Simulation summary

Pb15TiO17 in Pmm2
functional: r²SCAN and r²SCAN+rVV10
remark: signs depend on the cell's orientation
ions' part of the Pockels coefficient (r51): 0.82 pm/V
ions' part of the Pockels coefficient (r23): 0.57 pm/V
ions' part of the Pockels coefficient (r13): 0.42 pm/V
ions' part of the Pockels coefficient (r42): 0.27 pm/V
ions' part of the Pockels coefficient (r33): 0.38 pm/V